We ran r2SCAN+rVV10 on rhombohedral CsKLiBi [R3m] and found that its volume of the conventional unit cell (hexagonal axes, Z = 3) is 505.4 Å³.
When Sn2PtS4Se2 [C2/m] is calculated with SevenNet-l3i5+D3(BJ) (machine-learned potential), the unit-cell volume (Z = 2) is 388.7 Å³.
We ran DFT-LDA on Al2PAs [P-4m2] and found that its unit-cell volume is 84.78 Å³ and its number of formula units Z is 1.
We ran PET-OMAD-S (machine-learned potential) on cubic ordered SrZr0.5Ti0.5O3 [Fm-3m] and found that its cell volume is 514.4 Å³ and its number of atoms in the cell is 40.